Pb2SnO6 (space group P42/mnm) by HSE06 hybrid DFT → net moment 0.00 μB/formula unit
Li₂FeO₂ (space group P3̄m1, no. 164) by revTPSS (remark: another spin order may be lower) → total magnetic moment per formula unit 4.0 μB
Ga₂ZrO₅ (space group Cmcm, no. 63) by r2SCAN meta-GGA → net magnetic moment 0.00 μB/formula unit
VMo2Se2Te4 (space group P3m1) by rVV10 → total spin moment 1.00 μB per formula unit
MgTe (space group R3̄m, no. 166) by r2SCAN meta-GGA → magnetic moment 0.00 μB/formula unit
LiAlO₂ (space group P3̄m1, no. 164) by r2SCAN meta-GGA → total magnetic moment 0.00 μB per formula unit
Mn₂InTaO₆ (space group R3, no. 146) by r²SCAN-L → magnetic moment per formula unit 0.00 μB
Y₃CoO₆ (space group Cmc2₁, no. 36) by r2SCAN meta-GGA → net moment m per formula unit 4.0 μB
TiBr₃ (space group R3̄, no. 148) by optB88-vdW (remark: other calculations of this phase find no net moment) → total spin moment 1.0 μB/formula unit
Ba3Co2Sn7 (space group Cmmm) by r2SCAN meta-GGA → total magnetic moment 0.00 μB per formula unit
K₆Co₂O₅ (space group P4₂/mnm, no. 136) by r²SCAN+U → total magnetic moment 0.00 μB/formula unit
MnP (space group Pnma, no. 62) by DFT (PBEsol) (remark: the magnetic order is undecided) → net moment m per formula unit 0.00 μB
Ba₃CrNp₂O₉ (space group Cm, no. 8) by r²SCAN+U → total spin moment 0.00 μB/formula unit
CuSbSe (space group Pnma, no. 62) by r²SCAN+rVV10 → net moment 0.00 μB/formula unit
rutile HfO₂ by r²SCAN+U → total magnetic moment 0.00 μB per formula unit
V₆IrCo (space group I4/mmm, no. 139) by DFT (PBEsol) (remark: another spin order may be lower) → magnetic moment 0.82 μB per formula unit
SrCa₂C₃O (space group Pnma, no. 62) by r2SCAN meta-GGA → total spin moment 0.00 μB per formula unit
TiAl3-type VPt₃ by r2SCAN meta-GGA → total spin moment 0.00 μB/formula unit
YHfF₇ (space group P2₁, no. 4) by r2SCAN meta-GGA → net magnetic moment 0.00 μB/formula unit
Ti₂Mn₂Ru (space group R3̄m, no. 166) by DFT-LDA (remark: another spin order may be lower) → total magnetic moment 3.94 μB per formula unit
Heusler Ru₂FeSi by r2SCAN meta-GGA → magnetic moment 4.09 μB per formula unit
Ti₃InO (space group Pm3̄m, no. 221) by r2SCAN meta-GGA (remark: the magnetic order is undecided) → magnetic moment per formula unit 3.12 μB
Hf₂Zr₂HgC₃Bi₂ (space group P3̄m1, no. 164) by r2SCAN meta-GGA → net moment 0.00 μB/formula unit
CoFe (space group P4/nmm) by DFT (PBE) → magnetic moment per formula unit 3.95 μB